DFT results

formula  space group  theory  result
intermetallic Sr3Cu2Al7  R-3m, rhombohedral  r2SCAN  bulk modulus B0 63 GPa
Cu2SiTe3  Cc, monoclinic  an optimally tuned hybrid (PBE-based)  optimally tuned short-range exact-exchange fraction 24.5 %; Wannier function spread (tuning orbital) 5.00 Å²